DFT results

## AuSn2Se in R-3m, rhombohedral
r2SCAN+rVV10 results
field gradient Vzz (Sn): 1.60 ×10²¹ V/m²
field gradient's asymmetry (Sn): 0.00
field gradient Vzz (Se): 2.80 ×10²¹ V/m²
field gradient's asymmetry (Se): 0.00

## SrGeWO6 in P312
r²SCAN results
field gradient Vzz (Sr): -3.20 ×10²¹ V/m²
field gradient's asymmetry (Sr): 0.00
quadrupole coupling size (Sr): 23.6 MHz
highest NQR line (Sr): 3.93 MHz
field gradient Vzz (Ge): -0.91 ×10²¹ V/m²
field gradient's asymmetry (Ge): 0.00

## W4MoCr in P4/mmm, tetragonal
r²SCAN results
field gradient Vzz (Mo): 2.82 ×10²¹ V/m²
field gradient's asymmetry (Mo): 0.00
quadrupole coupling size (Mo): 1.50 MHz
highest NQR line (Mo): 0.450 MHz
field gradient Vzz (Cr): -1.07 ×10²¹ V/m²
field gradient's asymmetry (Cr): 0.00

## Ca3La5Se8 in R-3m
r2SCAN+rVV10 results
field gradient Vzz (Ca): -0.13 ×10²¹ V/m²
field gradient's asymmetry (Ca): 0.72
quadrupole coupling size (Ca): 0.129 MHz
highest NQR line (Ca): 0.026 MHz

## ScIn2S4 in Imma, orthorhombic
r²SCAN results
field gradient Vzz (Sc): -1.09 ×10²¹ V/m²
field gradient's asymmetry (Sc): 0.07
quadrupole coupling size (Sc): 5.78 MHz
highest NQR line (Sc): 1.24 MHz

## Hf2V3Ga in R-3m
r²SCAN results
field gradient Vzz (Hf): -12.1 ×10²¹ V/m²
field gradient's asymmetry (Hf): 0.05
quadrupole coupling size (Hf): 988 MHz
highest NQR line (Hf): 212 MHz
field gradient Vzz (V): 1.98 ×10²¹ V/m²
field gradient's asymmetry (V): 0.44

## CaAg2Al in Pnma, orthorhombic
r²SCAN results
field gradient Vzz (Al): 1.88 ×10²¹ V/m²
field gradient's asymmetry (Al): 0.10
quadrupole coupling size (Al): 6.65 MHz
highest NQR line (Al): 1.99 MHz

## Rb3LaDy2Te6 in C2/m, monoclinic
r2SCAN+rVV10 results
field gradient Vzz (La): 2.14 ×10²¹ V/m²
field gradient's asymmetry (La): 0.11
quadrupole coupling size (La): 10.7 MHz
highest NQR line (La): 2.28 MHz